Computed values

* Sc₂Si₉B₃₆C (Cm, No. 8): r²SCAN shifted to the HSE06 gap refractive index at long wavelengths 3.19, electronic permittivity 10.2, refractive index at 589 nm 3.81, birefringence at long wavelengths 0.120, birefringence at 589 nm 0.382, onset of direct absorption at 1 per μm 1.67 eV
* CeMn3Cr4O12 (Im-3): r²SCAN+U shifted to the HSE06 gap refractive index at long wavelengths 2.29, electronic permittivity 5.26, refractive index at 589 nm 2.39, onset of direct absorption at 1 per μm 3.21 eV, theoretical onset above band gap 0.92 eV, onset of direct absorption at 10 per μm 3.67 eV